First-principles data

[HSE06] ErTaO4 (I41/a) (remark: 4f levels left out): calculated smallest direct band-gap energy E_g,dir = 6.50 eV
[r2SCAN+rVV10] Cs2O (Pnnm): ΔH_f = -1.14 eV/atom; vs experiment: Cs2O (hexagonal, R-3m): formation enthalpy -346 kJ/mol (298 K)
[PBE] Cs2PtBr2Cl4 (I4/mmm): average volume per atom = 34.5 Å³/atom
[r²SCAN] intermetallic MgIr3Pt2Zn4 (P4/mmm): net magnetic moment μ = 0.00 Bohr magnetons per atom